Calculated properties

CaNb2O6 (Pbcn) by r2SCAN meta-GGA => band-gap shift per unit pressure -19.2 meV/GPa, calculated band-gap deformation potential dE_g/d ln V 1.92 eV, inverse volume compressibility 99.9 GPa
Na2MgSiO4 (#33) by r2SCAN meta-GGA => band-gap shift per unit pressure 77.8 meV/GPa, calculated band-gap deformation potential dE_g/d ln V -5.92 eV, calculated change in the smallest direct energy gap per unit volumetric strain -5.59 eV, inverse volume compressibility 76.1 GPa
ZnPdF5 (C2/c) by r2SCAN meta-GGA => band-gap shift per unit pressure 34.3 meV/GPa, calculated band-gap deformation potential dE_g/d ln V -0.72 eV, calculated change in the smallest direct energy gap per unit volumetric strain -0.31 eV, fractional change in magnetic moment per fractional change in volume 0.30, inverse volume compressibility 21.0 GPa
CrGeSbO6 (P42nm) by r2SCAN+U => band-gap shift per unit pressure 30.6 meV/GPa, calculated band-gap deformation potential dE_g/d ln V -7.04 eV, calculated change in the smallest direct energy gap per unit volumetric strain -7.44 eV, fractional change in magnetic moment per fractional change in volume 0.15, inverse volume compressibility 230 GPa
Ba(VO)2(HSeO3)2(SeO3)2 (#14) by r2SCAN+U => band-gap shift per unit pressure -19.3 meV/GPa, calculated band-gap deformation potential dE_g/d ln V 0.82 eV, calculated change in the smallest direct energy gap per unit volumetric strain 0.82 eV, fractional change in magnetic moment per fractional change in volume 0.19, inverse volume compressibility 42.4 GPa
CuMgP2O7 (P-1) by r2SCAN meta-GGA => band-gap shift per unit pressure -0.9 meV/GPa, calculated band-gap deformation potential dE_g/d ln V 0.10 eV, calculated change in the smallest direct energy gap per unit volumetric strain -0.05 eV, fractional change in magnetic moment per fractional change in volume 0.04, inverse volume compressibility 116 GPa
CoRuF6 (#148) by r2SCAN+U => band-gap shift per unit pressure -7.1 meV/GPa, calculated band-gap deformation potential dE_g/d ln V 0.23 eV, calculated change in the smallest direct energy gap per unit volumetric strain 0.18 eV, fractional change in magnetic moment per fractional change in volume 0.06, inverse volume compressibility 32.4 GPa
Nd4FeOS6 (#186) by r2SCAN meta-GGA (remark: 4f levels left out; 4f moments left out) => band-gap shift per unit pressure -30.4 meV/GPa, calculated band-gap deformation potential dE_g/d ln V 2.44 eV, calculated change in the smallest direct energy gap per unit volumetric strain 1.92 eV, fractional change in magnetic moment per fractional change in volume -0.03, inverse volume compressibility 80.2 GPa
K2ThCl8 (C2/m) by r2SCAN+rVV10 => band-gap shift per unit pressure -139 meV/GPa, calculated band-gap deformation potential dE_g/d ln V 1.05 eV, calculated change in the smallest direct energy gap per unit volumetric strain 1.05 eV, inverse volume compressibility 7.6 GPa
C24H22K2O12P4 (#2) by r2SCAN+rVV10 => band-gap shift per unit pressure 14.5 meV/GPa, calculated band-gap deformation potential dE_g/d ln V -0.22 eV, calculated change in the smallest direct energy gap per unit volumetric strain -0.16 eV, inverse volume compressibility 15.2 GPa
silver(II) hexafluoroantimonate (#2) by r2SCAN+rVV10 => band-gap shift per unit pressure -29.3 meV/GPa, calculated band-gap deformation potential dE_g/d ln V 0.68 eV, calculated change in the smallest direct energy gap per unit volumetric strain 0.61 eV, fractional change in magnetic moment per fractional change in volume -0.03, inverse volume compressibility 23.3 GPa
strontium nitride fluoride (#166) by r2SCAN meta-GGA => band-gap shift per unit pressure 71.9 meV/GPa, calculated band-gap deformation potential dE_g/d ln V -4.30 eV, calculated change in the smallest direct energy gap per unit volumetric strain -4.47 eV, inverse volume compressibility 59.8 GPa